1. monoclinic ZnVF5 [C2/c, no. 15]: r2SCAN+U magnetic moment per atom 0.00 μB/atom
2. hexagonal MoTeSe [P63mc, no. 186]: r2SCAN+rVV10 shifted to the HSE06 gap refractive index perpendicular to the c axis at 589 nm 5.26, refractive index for 589 nm light polarised parallel to the c-axis 3.94
3. monoclinic Sc5Ru2 [C2/c, no. 15]: r2SCAN second-order elastic constant C44 38.4 GPa, second-order elastic constant C55 43.4 GPa, second-order elastic constant C66 18.3 GPa, second-order elastic constant C15 1.5 GPa, second-order elastic constant C25 -5.0 GPa, second-order elastic constant C35 1.3 GPa
4. tetragonal InGa2AlSb4 [I-4, no. 82]: HSE06 K0 52 GPa
5. orthorhombic Mg2NiO3 [Immm, no. 71]: r2SCAN+rVV10 (remark: the crystal is unstable) exothermicity of the reaction with Mg(s) 3.76 eV per Mg atom
6. orthorhombic GaVO4 [Cmcm, no. 63], electron transport: HSE06+SOC max. power factor/τ (T = 300 K) 22 ×10¹⁰ W/(m K² s), max. power factor/τ (T = 600 K) 34 ×10¹⁰ W/(m K² s), max. power factor/τ (T = 900 K) 33 ×10¹⁰ W/(m K² s)
7. monoclinic NiRhBO5 [Cc, no. 9]: r2SCAN minimum B–O interatomic distance 1.44 Å, minimum Ni–O interatomic distance 1.82 Å, minimum Rh–O interatomic distance 1.87 Å
8. tetragonal CaAu2O4 [I41/a, no. 88], Li-for-Ca substitution (Li_{Ca}), μi fixed by the host's decomposition phases: r2SCAN with HSE06 band edges (remark: further charges may be stable) charge-state 0 formation energy (EF at the VB maximum) 3.01 eV, charge-state -1 formation energy (EF at the VB maximum) 3.67 eV
9. (100)-oriented tetragonal Sr2TiPtO6 surface [I4/m, no. 87], d_slab = 5.5 Å: HSE06 calculated direct band gap 2.176 eV
10. orthorhombic ZnBiP14 [Pnma, no. 62]: r2SCAN calculated band gap including spin-orbit coupling 0.00 eV
11. AgTi4S8 [R-3m]: r2SCAN avg. Bader charge (Ag) 0.59 e, avg. Bader charge (Ti) 1.83 e, avg. Bader charge (S) -0.99 e
12. interface between TiN (001) and W-terminated W2B (001) (CuAl2 type): r2SCAN+rVV10 interfacial work of separation 3.18 J m⁻², metal–substrate work of adhesion Wa (not exceeding 2σ_metal) 3.18 J m⁻², interface spacing 2.05 Å
13. tetragonal MnCo4Ge6 [I-42m, no. 121]: r2SCAN volume dependence of the magnetic moment, ∂ln m/∂ln V 0.28, incompressibility K 145 GPa
14. cubic Sc6Zn2ON [Fm-3m, no. 225]: r2SCAN bare Drude plasma energy 2.29 eV, lowest plasmon energy ħω_pl 7.41 eV, interband absorption onset energy 0.34 eV, solar absorptance αs (opaque) 52 %, visible transmittance T_vis at a film thickness of 10 nm 21 %, mean ε2 over 800–2500 nm (interband only, no Drude term) 15
15. rhombohedral GeTe (11-20) on an orthorhombic SrZrO3 (010) substrate: r2SCAN+rVV10 interfacial work of separation 0.70 J m⁻², shortest distance across the interface 1.88 Å, interface dipole barrier 1.23 eV
16. IrSe2F [C2/m]: r2SCAN second-order elastic constant C46 11.4 GPa
17. tetragonal SrCu2BSe4 [I-42m, no. 121]: r2SCAN real permittivity ε′ at 633 nm 4.5, imaginary permittivity ε″ at 633 nm 1.8
18. monoclinic LiV7O16 [Pm, no. 6]: r2SCAN elongation of the equilibrium crystal shape 1.17, flatness of the Wulff construction 1.35, dominant facet family's share of the equilibrium crystal shape (ECS) area 37 %, Wulff-averaged surface energy 0.59 J m⁻², 5 nm particle formation energy -2.495 eV per atom
19. rhombohedral CuFeF6 [R-3, no. 148], evaluated at temperature T = 300 K: r2SCAN+U a-axis phonon thermal conductivity κph 8.2 W m-1 K-1, lattice thermal conductivity along the b axis 8.2 W m-1 K-1, κph ∥ c 12 W m-1 K-1
20. monoclinic AgMnP2S6 [C2, no. 5]: r2SCAN+rVV10 (remark: has imaginary modes; without LO-TO splitting) highest Γ-point phonon frequency 573 1/cm
21. tetragonal Rb4Cd3Cl10 [I4/mmm, no. 139]: HSE06 calculated band-gap energy 3.58 eV
22. Ti4Rh4Pt5 [I4/m]: r2SCAN N(EF) including spin-orbit coupling 0.53 per eV per atom, cohesive energy with SOC 5.85 eV per atom
23. triclinic NiV2O6: r2SCAN+U second-order elastic constant C45 -14.0 GPa, second-order elastic constant C46 7.0 GPa, second-order elastic constant C56 -3.8 GPa
24. hexagonal BaAgSn [P-6m2, no. 187]: WC N(E) within ~0.2 eV of EF 0.532 states/eV per atom, mean Fermi velocity ⟨vF⟩ 4.620 10⁵ m/s
25. cubic SiCl4 [I-43m, no. 217]: HSE06+D3 (remark: doubtful: two programs disagree under rev-vdW-DF2) lattice constant a 7.151 Å
26. hexagonal CsAu [P63/mmc, no. 194]: HSE06 with spin-orbit coupling bandgap calculated using HSE06 with SOC 0.00 eV, E_inv (HSE06, negative for inverted bands) -1.05 eV, topological gap (HSE06) 0.00 eV
27. monoclinic MnVO4 [Pc, no. 7]: r2SCAN+SOC MAE/V 0.55 MJ/m³, magnetic anisotropy ΔE 0.21 meV per magnetic atom, μ₀H_a 1.8 T, hardness parameter κ 1.08, theoretical maximum energy product 118 kJ/m³, spin-only magnetisation 0.77 T
28. (110)-oriented orthorhombic Ga2NP surface [Pmc21, no. 26], d_slab = 6.1 Å: HISS surface EA 3.20 eV
29. orthorhombic Ir5Pd [Cmmm, no. 65]: r2SCAN Bader volume averaged over Ir sites 14.6 Å3, Bader volume averaged over Pd sites 13.0 Å3
30. Mg2CoF6 [R3]: r2SCAN+U second-order elastic constant C11 112 GPa, second-order elastic constant C12 44.7 GPa, second-order elastic constant C13 44.1 GPa, second-order elastic constant C33 112 GPa, second-order elastic constant C44 39.2 GPa, second-order elastic constant C14 -4.3 GPa
31. orthorhombic Ga2ThBr6 [Pnnm, no. 58]: r2SCAN+rVV10 shifted to the HSE06 gap static refractive index n(0) 2.03, ε∞ 4.11, refractive index at a wavelength of 589 nm 2.11, zero-frequency electronic birefringence Δn(0) 0.101, refractive-index anisotropy at 589 nm 0.116, Abbe number Vd 17
32. NpBi [Fm-3m]: r2SCAN+rVV10 density of states at the Fermi energy 0.18 per eV per atom